Calculated properties

La₂Pd₄Pt₃AuAg₂ in Pm | PET-MAD-S 1.6 (machine-learned potential) | S-wave velocity of the polycrystalline material 1.780 km/s | θD from the mean sound velocity 223.9 K
CaMgO4 in R-3, P-1 order with 50% unlike pairs | MACE-MPA-0 (machine-learned potential) | S-wave velocity of the polycrystalline material 3.808 km/s | θD from the mean sound velocity 560.0 K
Ba₂MgCd in P4/mmm | PET-OMat-S (machine-learned potential) | S-wave velocity of the polycrystalline material 1.637 km/s | θD from the mean sound velocity 157.2 K
MoWNi6Ga4 in I4/mmm | MACE-MPA-0 (machine-learned potential) | S-wave velocity of the polycrystalline material 2.481 km/s | θD from the mean sound velocity 357.1 K
Hg₂Zn₂S₂TeSe in Cm | Stillinger-Weber (force field) | S-wave velocity of the polycrystalline material 1.926 km/s | θD from the mean sound velocity 220.1 K
Ba2SrCaS4 in Imma | PET-OMat-S+D3(BJ) (machine-learned potential) | S-wave velocity of the polycrystalline material 2.798 km/s | θD from the mean sound velocity 302.7 K
ScGa₂AlN₄ in Pmm2 | DFT (PBEsol) | S-wave velocity of the polycrystalline material 3.985 km/s | θD from the mean sound velocity 583.0 K
K₄Li₄SeSTe₂ in I4mm | HSEsol+SOC | S-wave velocity of the polycrystalline material 2.280 km/s | θD from the mean sound velocity 255.2 K
Nb3Cu in Cmmm | DFT (PBEsol) | S-wave velocity of the polycrystalline material 2.385 km/s | θD from the mean sound velocity 317.3 K
SrCa₃Se₈ in P2 | PET-OMat-S (machine-learned potential) | S-wave velocity of the polycrystalline material 1.881 km/s | θD from the mean sound velocity 207.6 K
ZnMnSn in P4/nmm | DFT (PBEsol) (remark: not the ground state) | S-wave velocity of the polycrystalline material 2.442 km/s | θD from the mean sound velocity 319.3 K
CaSnN₂ in Pmmn | DFT (r2SCAN) | S-wave velocity of the polycrystalline material 3.189 km/s | θD from the mean sound velocity 426.4 K
Zr₂TaRu₆In₃ in Cmmm | MACE-MPA-0 (machine-learned potential) | S-wave velocity of the polycrystalline material 2.856 km/s | θD from the mean sound velocity 369.4 K
Ba₃SrBi₂O in Immm | PBEsol+D3 | S-wave velocity of the polycrystalline material 1.820 km/s | θD from the mean sound velocity 186.2 K
Ba₂Pt₂Au₂BiAsSb₂ in Pm | PET-OMat-S (machine-learned potential) | S-wave velocity of the polycrystalline material 1.606 km/s | θD from the mean sound velocity 181.6 K
ZrFeSb in P6₃mc | DFT (PBEsol) | S-wave velocity of the polycrystalline material 2.813 km/s | θD from the mean sound velocity 358.2 K
Ti₃SnO₈ in C222 | DFT (PBEsol) | S-wave velocity of the polycrystalline material 3.315 km/s | θD from the mean sound velocity 485.9 K